DFT results

We ran LAK on TiAgZnCd (P4mm) and found that its unit cell volume is 73.43 Å³, its number of formula units Z is 1 and its volume per atom is 18.36 Å³.
When Rb2AgAsCl6 (Fm-3m) is calculated with r2SCAN+rVV10, the unit cell volume is 1075 Å³, the number of atoms in the cell is 40 and the volume per atom is 26.87 Å³.
When SrMnF₆ (R-3m) is calculated with GGA-PBEsol, the unit cell volume (hexagonal axes, 24 atoms) is 295.4 Å³ and the volume per atom is 12.31 Å³.
When pyrochlore Sc2Si2O7 (Fd-3m) is calculated with GGA-PBEsol, the unit cell volume (88 atoms) is 802.2 Å³ and the volume per atom is 9.116 Å³.
When Ba₃Bi₂TeO₉ (P-3c1) is calculated with GGA-PBEsol, the unit cell volume is 488.1 Å³ and the number of atoms in the cell is 30.
We ran vdW-DF2 on Ga₄Sb₃Bi (Pm) and found that its unit cell volume is 278.5 Å³ and its number of formula units Z is 1.
We ran HSE06 hybrid DFT on Sb₂Ti₄O₁₁ (C2/m) and found that its unit cell volume (34 atoms) is 408.6 Å³.
We ran TM on CuCdHgAlSe₄ (I-4) and found that its unit cell volume (Z = 2) is 395.7 Å³.
When ullmannite-type BiIrS is calculated with HSE06 hybrid DFT, the unit cell volume is 232.2 Å³ and the number of formula units Z is 4.
We ran DFT-LDA on TaNi₄Zn (F-43m) and found that its unit cell volume (24 atoms) is 277.0 Å³ and its volume per atom is 11.54 Å³.
When Sr₂GdCu₃O₇ (Pmmm) is calculated with r2SCAN+U, the unit cell volume (Z = 1) is 164.5 Å³ and the volume per atom is 12.65 Å³.
When Co3PtCu3 (Imm2) is calculated with GGA-PBEsol, the unit cell volume (Z = 2) is 162.0 Å³.
We ran PET-MAD-S 1.6 (machine-learned potential) on CsSnBi (P63mc) and found that its unit cell volume is 264.8 Å³ and its number of atoms in the cell is 6.
When Nb₂CrRu (Fm-3m) is calculated with DFT-LDA, the unit cell volume is 234.0 Å³ and the number of atoms in the cell is 16.
When Ta₅Ag (P2/m) is calculated with EAM (force field), the unit cell volume is 108.9 Å³ and the number of atoms in the cell is 6.
When RaPtAsO6 (P312) is calculated with r2SCAN meta-GGA, the unit cell volume is 135.5 Å³ and the number of atoms in the cell is 9.
When Ta₃Be₂Si (Fd-3m) is calculated with r2SCAN meta-GGA, the unit cell volume (96 atoms) is 1312 Å³.
When zircon-type DyVO₄ is calculated with r2SCAN meta-GGA, the unit cell volume is 321.6 Å³, the number of atoms in the cell is 24 and the volume per atom is 13.40 Å³.
When TaNb₃C₂N₂ (P3m1) is calculated with GGA-PBEsol, the unit cell volume is 87.71 Å³ and the number of formula units Z is 1.
When NaCl (P6₃/mmc) is calculated with MACE-MPA-0+D3(BJ) (machine-learned potential), the unit cell volume is 107.4 Å³ and the number of atoms in the cell is 4.
We ran DFT-LDA on Cs₂SnCl₂I₂ (I4/mmm) and found that its unit cell volume (Z = 2) is 539.9 Å³ and its volume per atom is 38.56 Å³.
We ran rigid-ion Morse (force field) on GeSiO₄ (Cmmm) and found that its unit cell volume is 106.4 Å³ and its number of atoms in the cell is 12.
When Ca2FeCoB2 (P-4m2) is calculated with r2SCAN+rVV10, the unit cell volume (Z = 1) is 104.4 Å³.
We ran r2SCAN+rVV10 on Ba₄TiBi₄ (P-42₁c) and found that its unit cell volume is 769.9 Å³ and its number of atoms in the cell is 18.
When MgPo (F-43m) is calculated with PET-MAD-S 1.6 (machine-learned potential), the unit cell volume (8 atoms) is 292.9 Å³.
When Y₂ReTc₃ (P6₃/mmc) is calculated with GGA-PBEsol, the unit cell volume (Z = 2) is 215.4 Å³.
We ran HSE06 hybrid DFT on Co6ZnGaSn4 (P6/mmm) (remark: doubtful) and found that its unit cell volume is 206.5 Å³, its number of atoms in the cell is 12 and its volume per atom is 17.21 Å³.
When LaAu₂Li₂ (I4/mmm) is calculated with GGA-PBEsol, the unit cell volume is 205.4 Å³, the number of atoms in the cell is 10 and the volume per atom is 20.54 Å³.
We ran r2SCAN+rVV10 on Cu₃BiSe₄ (I-42m) and found that its unit cell volume is 368.0 Å³ and its number of atoms in the cell is 16.
We ran GGA-PBEsol on Ru₂CoNiSi₈ (Cm) and found that its unit cell volume is 324.0 Å³ and its number of atoms in the cell is 24.
We ran r2SCAN+U on SrMn3Sb2O9 (P63/mcm) and found that its unit cell volume is 396.9 Å³ and its number of atoms in the cell is 30.
We ran EAM (force field) on Mo2WPt6Cu2Ni (Amm2) and found that its unit cell volume (Z = 2) is 346.3 Å³.